At the optPBE-vdW level, CoPt$_2$Pd$_2$ (space group I4/mmm, tetragonal) shows a unit cell volume (10 atoms) of 148.4 Å³.
At the EAM (force field) level, PtPd$_4$Ag$_3$Au (space group Imm2, orthorhombic) shows a unit cell volume of 280.5 Å³, a number of atoms in the cell of 18 and a volume per atom of 15.58 Å³.
According to r²SCAN+U, lanthanum vanadate (space group I4$_1$/a, tetragonal) has a unit cell volume of 323.3 Å³ and a number of formula units Z of 4.
At the PET-OMAD-S+D3(BJ) (machine-learned potential) level, Ba$_3$Lu$_4$O$_9$ (space group R32, rhombohedral) shows a unit cell volume (hexagonal axes) of 743.5 Å³, a number of atoms in the cell of 48 and a volume per atom of 15.49 Å³.
At the r²SCAN+U level, La8CoMn7O24 (space group Pm-3m) shows a conventional cell volume (40 atoms) of 470.8 Å³ and a volume per atom of 11.77 Å³.
According to DFT-LDA, Th2FeN3 (space group Immm) has a conventional cell volume of 161.3 Å³ and a number of formula units Z of 2.
According to DFT (PBEsol), InGa$_2$AlP$_2$As$_2$ (space group Cm, monoclinic) has a volume of the unit cell (16 atoms) of 362.7 Å³.
At the r²SCAN+D3(BJ) level, Bi$_4$SSe$_3$Te$_2$ (space group R3m, rhombohedral) shows a cell volume V (hexagonal axes) of 908.9 Å³ and a number of formula units Z of 3.
At the rVV10 level, C7H4I2Se (space group P21/m) shows a volume of the conventional unit cell (28 atoms) of 436.9 Å³.
According to r2SCAN meta-GGA, V$_4$CP$_2$N (space group P$\bar{3}$m1, trigonal) has a unit cell volume of 87.72 Å³ and a number of formula units Z of 1.
According to r²SCAN+rVV10, Sn$_8$Ge$_{23}$TcTe$_{32}$ (space group Cm, monoclinic) has a unit cell volume of 3658 Å³ and a number of atoms in the cell of 128.
According to r2SCAN meta-GGA, RbSO4F (space group P-1, no. 2) has a unit cell volume (14 atoms) of 216.2 Å³.
According to r2SCAN meta-GGA, YIrPO (space group P4/nmm, tetragonal) has a cell volume V of 124.8 Å³, a number of atoms in the cell of 8 and a volume per atom of 15.60 Å³.
At the DFT (PBEsol) level, SnSiGe3O9 (space group C2) shows a volume of the unit cell (Z = 2) of 343.0 Å³.
According to r2SCAN meta-GGA, Ba$_2$GaAl$_4$Ge$_3$ (space group P$\bar{4}$m2, tetragonal) has a cell volume of 229.9 Å³ and a number of formula units Z of 1.
At the SevenNet-l3i5 (machine-learned potential) level, TiAu$_4$ (space group I4/m, tetragonal) shows a unit cell volume (10 atoms) of 175.1 Å³.
At the r²SCAN+U level, Ra$_2$CoSi$_2$O$_7$ (space group C2/c, monoclinic) shows a cell volume (Z = 4) of 753.6 Å³.
According to r2SCAN meta-GGA, ordered BaSn$_{0.5}$Ge$_{0.5}$ (space group P2$_1$/m, monoclinic) has a conventional cell volume (8 atoms) of 292.5 Å³.
According to r2SCAN meta-GGA, YWN$_3$ (space group Ama2, orthorhombic) has a unit cell volume of 240.8 Å³ and a number of formula units Z of 4.
According to DFT (PBEsol), Zr$_3$O$_2$S (space group P6$_3$/mmc, hexagonal) has a unit cell volume of 161.6 Å³ and a number of formula units Z of 2.
At the DFT (PBEsol) level, PtPdNi$_2$Si$_4$ (space group Pm, monoclinic) shows a unit cell volume (8 atoms) of 106.4 Å³.
At the r²SCAN+D3(BJ) level, BiSbTe$_5$ (space group Cm, monoclinic) shows a unit cell volume (Z = 2) of 527.6 Å³ and a volume per atom of 37.69 Å³.
At the PET-OMAD-S (machine-learned potential) level, SrRhAl4Si2 (space group P4/mmm) shows a unit cell volume (8 atoms) of 145.2 Å³.
According to r2SCAN meta-GGA, ReOsB4 (space group Pmma) has a volume of the unit cell of 108.2 Å³, a number of atoms in the cell of 12 and a volume per atom of 9.020 Å³.
According to DFT-LDA, Sc$_3$Zn$_4$Si$_2$ (space group P$\bar{6}$2m, hexagonal) has a unit cell volume (9 atoms) of 139.2 Å³ and a volume per atom of 15.47 Å³.
According to DFT (PBE), EuNi$_2$As$_2$ (space group I4/mmm, tetragonal) has a conventional cell volume (Z = 2) of 171.2 Å³.
According to r²SCAN+rVV10, GaAl$_5$P$_6$ (space group P31m, trigonal) has a cell volume of 244.9 Å³ and a number of formula units Z of 1.
According to DFT (PBEsol), HfMoN$_2$ (space group P$\bar{6}$m2, hexagonal) has a cell volume V (4 atoms) of 42.27 Å³ and a volume per atom of 10.57 Å³.
At the DFT-LDA level, ordered ZnS$_{0.75}$Se$_{0.25}$ (space group P3m1, trigonal) shows a volume of the unit cell (16 atoms) of 311.4 Å³.
At the r2SCAN meta-GGA level, CaHfPd$_4$P$_4$ (space group C2/m, monoclinic) shows a unit-cell volume (20 atoms) of 335.6 Å³.
At the PET-OMat-S (machine-learned potential) level, MnFe$_2$Ni$_3$ (space group C2/m, monoclinic) shows a cell volume of 135.3 Å³ and a number of formula units Z of 2.
At the r2SCAN meta-GGA level, Mg2Ga2Al3 (space group Cmmm) shows a volume of the conventional unit cell of 246.3 Å³ and a number of formula units Z of 2.